r2SCAN+rVV10 gives Ba₂AgP₂ (C2/m, no. 12) a cell volume (Z = 4) of 551.0 Å³ and a volume per atom of 27.55 Å³.

MACE-MPA-0 (machine-learned potential) gives W₂MoO₉ (Cmmm, no. 65) a cell volume (24 atoms) of 375.3 Å³.

r2SCAN predicts that Ti₂NbPt₃ (Imma, no. 74) has a cell volume (Z = 4) of 374.9 Å³.

r2SCAN gives Si4C3Sn (Cm) a cell volume (Z = 2) of 221.5 Å³.

HSE12+SOC predicts that Ge₃Sn₂C₃ (Fmm2, no. 42) has a cell volume (Z = 4) of 517.1 Å³.

r2SCANh predicts that LaAu2Ge2 (I4/mmm) has a cell volume (10 atoms) of 209.1 Å³ and a volume per atom of 20.91 Å³.

r2SCAN+rVV10 gives AgTe₃ (Im3̄m, no. 229) a cell volume of 224.2 Å³ and a number of formula units Z of 2.

rev-vdW-DF2 gives GdNi (Cmcm, no. 63) a cell volume (Z = 4) of 160.5 Å³ and a volume per atom of 20.06 Å³.

HSE06 gives NiCuAl (Cmcm, no. 63) a cell volume of 142.2 Å³, a number of formula units Z of 4 and a volume per atom of 11.85 Å³.

r2SCAN gives LiNbO₂ (P6̄m2, no. 187) a cell volume (8 atoms) of 76.96 Å³ and a volume per atom of 9.620 Å³.

r2SCAN+rVV10 gives RhZnSb (Fm3̄m, no. 225) a cell volume (96 atoms) of 1752 Å³ and a volume per atom of 18.25 Å³.

r2SCAN+U+rVV10 gives NiIrCl5 (Fddd) a cell volume of 2395 Å³, a number of atoms in the cell of 112 and a volume per atom of 21.38 Å³.

HSEsol predicts that MgBe₃Te₄ (Pmn2₁, no. 31) has a cell volume (16 atoms) of 390.4 Å³.

LDA predicts that PtNiSi (F4̄3m, no. 216) has a cell volume (12 atoms) of 167.8 Å³.

r2SCAN predicts that Zn₃CdSe₂STe (Pmm2, no. 25) has a cell volume of 197.9 Å³, a number of formula units Z of 1 and a volume per atom of 24.73 Å³.

PBEsol gives Ni₂Al₂Ge (P3̄m1, no. 164) a cell volume (Z = 1) of 67.37 Å³.

SevenNet-0 (machine-learned potential) predicts that Hf₂GaC (P6₃/mmc, no. 194) has a cell volume (Z = 2) of 133.5 Å³ and a volume per atom of 16.69 Å³.

PBE0 predicts that LiIn7Si4F24 (P-43m) has a cell volume of 614.2 Å³, a number of atoms in the cell of 36 and a volume per atom of 17.06 Å³.

r2SCAN+rVV10 gives Ir₂As (Fm3̄m, no. 225) a cell volume of 186.2 Å³ and a number of formula units Z of 4.

PBE predicts that Cs₂LiVO₄ (F4̄3m, no. 216) has a cell volume of 607.7 Å³ and a number of atoms in the cell of 32.

revTPSS gives ScIn₂GaN₄ (Cm, no. 8) a cell volume of 230.8 Å³ and a number of formula units Z of 2.

r2SCAN gives AcPd₂Cd₂ (I4/mmm, no. 139) a cell volume of 229.3 Å³ and a number of atoms in the cell of 10.

LDA predicts that GaAlPSb (P3m1) has a cell volume (4 atoms) of 95.84 Å³ and a volume per atom of 23.96 Å³.

r2SCAN+rVV10 predicts that Ba2P2S6 (P21/c) has a cell volume (20 atoms) of 510.0 Å³.